Calculated properties

With r2SCAN+rVV10, we obtain for rhombohedral Ga₂NaCsI₈ in R3̄, No. 148 a calculated lowest direct energy gap with spin–orbit effects of 2.86 eV. With r2SCAN, we obtain for monoclinic Sn₃Na₄F₁₀ in C2/c, No. 15 a calculated lowest direct energy gap with spin–orbit effects of 3.98 eV. With r2SCAN+rVV10, we obtain for monoclinic CsHIF in Cm, No. 8 a calculated lowest direct energy gap with spin–orbit effects of 4.49 eV. With r2SCAN+rVV10, we obtain for rhombohedral IrLiNa₂Br₆ in R3, No. 146 a calculated lowest direct energy gap with spin–orbit effects of 2.13 eV. With r2SCAN, we obtain for SrAlSnH in P3m1 a calculated lowest direct energy gap with spin–orbit effects of 1.49 eV. With r2SCAN+rVV10, we obtain for rhombohedral HfHgRb₂I₆ in R3̄, No. 148 a calculated lowest direct energy gap with spin–orbit effects of 1.83 eV. Calculations on monoclinic C₆H₄N₂O₇U in C2, No. 5 with r2SCAN+rVV10 yield a calculated lowest direct energy gap with spin–orbit effects of 2.27 eV. With r2SCAN+rVV10, we obtain for orthorhombic Rb₃SbSe₄ in Pnma, No. 62 a calculated lowest direct energy gap with spin–orbit effects of 1.78 eV.